Calculated properties

compound & symmetry & theory & remark & result \\
\hline
K2CuGa3Se6 & C2/c & r2SCAN+D4 & - & unit cell volume (Z = 8) 2487 Å³ \\
La3SmN4 & Pm-3m & DFT (PBEsol) & - & unit cell volume 140.2 Å³; number of atoms in the cell 8 \\
TbMoO4Cl & C2/m & r2SCAN meta-GGA & - & unit cell volume 487.2 Å³; number of atoms in the cell 28; volume per atom 17.40 Å³ \\
wurtzite Si0.5Ge0.5 & - & Tersoff (force field) & - & unit cell volume (4 atoms) 85.09 Å³ \\
Ba7Ta3O15 & P1 & r2SCAN meta-GGA & - & unit cell volume (Z = 2) 831.0 Å³ \\
CsLiThF6 & P312 & r2SCAN meta-GGA & - & unit cell volume 187.4 Å³; number of atoms in the cell 9 \\
LiAcRh4 & P-6m2 & r2SCAN meta-GGA & - & unit cell volume 104.8 Å³; number of atoms in the cell 6 \\
ludwigite Ni2MnO2(BO3) & - & r2SCAN+U & - & unit cell volume 338.0 Å³; number of formula units Z 4; volume per atom 9.390 Å³ \\
defect chalcopyrite ZnIn2Te4 & - & AM05 & - & unit cell volume (Z = 2) 470.7 Å³; volume per atom 33.62 Å³ \\
Be7SiN6 & Pmm2 & r2SCAN meta-GGA & - & unit cell volume (Z = 1) 99.54 Å³ \\
Fe2Ni2SiP & Pmc2_1 & DFT (PBE) & - & unit cell volume (12 atoms) 133.2 Å³ \\
Cs3Cu2I & P4/mmm & DFT (PBEsol) & - & unit cell volume (Z = 1) 241.5 Å³ \\
Cs5Br4Cl & Immm & r2SCAN+rVV10 & - & unit cell volume 918.8 Å³; number of formula units Z 2 \\
Ca4Sn3As5 & Cm & DFT (PBEsol) & - & unit cell volume (24 atoms) 567.6 Å³ \\
BaRh8Ga6Bi2 & P4/mmm & r2SCAN meta-GGA & - & unit cell volume 296.1 Å³; number of atoms in the cell 17; volume per atom 17.42 Å³ \\
NaPt2S3 & P63mc & optB86b-vdW & - & unit cell volume 485.8 Å³; number of atoms in the cell 24 \\
ZnCd2SSe2 & P3m1 & r2SCAN meta-GGA & - & unit cell volume 123.9 Å³; number of atoms in the cell 6 \\
CaRuO3 & I4/mcm & DFT (PBEsol) & doubtful & unit cell volume (Z = 4) 225.8 Å³; volume per atom 11.29 Å³ \\
rock salt HfN & - & DFT (PBE) & doubtful & unit cell volume (8 atoms) 94.13 Å³ \\
Hf5Co2Te2 & Cmcm & r2SCAN meta-GGA & - & unit cell volume 729.7 Å³; number of formula units Z 4; volume per atom 20.27 Å³ \\
Be3H4F2 & P1 & r2SCAN meta-GGA & - & unit cell volume 94.68 Å³; number of atoms in the cell 9 \\
Sc2Nb2C3 & R-3m & r2SCAN+rVV10 & - & unit cell volume (hexagonal axes, 21 atoms) 283.1 Å³ \\
MgNaAgSnS4 & I-4 & DFT (PBEsol) & - & unit cell volume (16 atoms) 390.9 Å³ \\
ZnGeHf2O6 & R3 & DFT-LDA & - & unit cell volume (hexagonal axes) 353.1 Å³; number of formula units Z 3 \\
melilite-type Sr2CdGe2OS6 & - & HSE06 hybrid DFT & - & unit cell volume 583.2 Å³; number of atoms in the cell 24 \\
TaWMoRh & P4mm & HSEsol & - & unit cell volume 61.57 Å³; number of formula units Z 1 \\
Ba3(AsO4)2 & R-3m & r2SCANh & - & unit cell volume (hexagonal axes, 39 atoms) 613.1 Å³; volume per atom 15.72 Å³ \\
NaLiY2Cl8 & Cmmm & r2SCAN+rVV10 & - & unit cell volume 622.1 Å³; number of atoms in the cell 24; volume per atom 25.92 Å³ \\
Pd2GaTe & P2_1/c & r2SCAN meta-GGA & - & unit cell volume (Z = 4) 304.6 Å³ \\
Pt2AgB & P-6m2 & r2SCAN meta-GGA & - & unit cell volume (Z = 1) 55.80 Å³ \\
ZrTi5BSb2 & Amm2 & PET-OMat-S (machine-learned potential) & - & unit cell volume 315.4 Å³; number of atoms in the cell 18 \\
InGa4P5 & Cm & GFN1-xTB (tight binding) & - & unit cell volume 459.4 Å³; number of formula units Z 2; volume per atom 22.97 Å³ \\